ZrP2Se7 (Fddd, orthorhombic) | r²SCAN+rVV10 shifted to the HSE06 gap | long-wavelength limit of the optical refractive index n∞ 2.72 | high-frequency dielectric constant ε∞ 7.40 | refractive index at 589 nm 3.19 | birefringence in the long-wavelength limit 0.290 | refractive-index anisotropy at 589 nm 0.305 | direct optical absorption onset E_onset at 1 μm⁻¹ 1.97 eV
Sc6Al2ON (Fm-3m, cubic) | r2SCAN meta-GGA | colour parameter L* 79 | colour parameter a* -3 | yellowness (b*) 0.00 | C* 3
Ca2CoSn8 (P4/mmm, tetragonal) | r2SCAN meta-GGA | electronic density of states N(EF) with SO coupling 0.32 per eV per atom
calcium zinc oxysulfide (Cmc21, orthorhombic) | r2SCAN meta-GGA | energy offset between the first and second valence bands 0.14 eV
zinc tantalate (C2/m, monoclinic), mobile holes (h⁺) | HSE06 with spin–orbit coupling | maximum power factor divided by relaxation time at 300 K 18 ×10¹⁰ W/(m K² s) | maximum power factor divided by relaxation time at 600 K 35 ×10¹⁰ W/(m K² s) | maximum power factor divided by relaxation time at 900 K 42 ×10¹⁰ W/(m K² s)
Zn(0001) on ZrO2(110) (polar orthorhombic hafnia structure) | r²SCAN+rVV10 with HSE06 band edges | φBn 1.92 eV
CdBeS2 (I-42d, tetragonal), chlorine dopant on a sulfur site (ClS), at the defect's most favorable μ limit | r²SCAN with HSE06 band edges (remark: further charges may be stable) | formation energy with the Fermi level at midgap 0.44 eV
SrHgSn (P63mc, hexagonal), uniaxial strain ε = -1% along [0001] | HSE06 hybrid DFT | cell volume per atom 29.0 A^3/atom
PbGe3Te4 (R3m), at 3 GPa | BEEF-vdW | calculated lowest direct bandgap 0.666 eV
CaRuIrGe2 (I-4m2) | r2SCAN meta-GGA | E_form -0.67 eV/atom
double perovskite Cs2BiCuCl6 | r²SCAN shifted to the HSE06 gap with spin–orbit coupling | long-wavelength limit of the optical refractive index n∞ 2.23 | high-frequency dielectric constant ε∞ 4.96 | refractive index at 589 nm 2.62 | direct optical absorption onset E_onset at 1 μm⁻¹ 2.38 eV | calculated absorption onset relative to the band gap 0.65 eV | direct optical absorption onset E_onset at 10 μm⁻¹ 2.55 eV
RbPbRhF6 (Imma, orthorhombic) | r²SCAN with spin–orbit coupling | energy separation of the spin-split valence bands 0.00 meV | α (VB spin splitting) 0.00 eV Å | spin-orbit-induced spin splitting in the conduction band 0.00 meV | conduction-band spin-splitting coefficient α 0.00 eV Å